Calculated properties

r2SCAN meta-GGA gives CoGe₂ (space group C2/m) (+3% (001) biaxial strain) a longest Co bond length in the first coordination shell of 2.581 angstrom and a strain along the (001) plane normal of -2.666 %.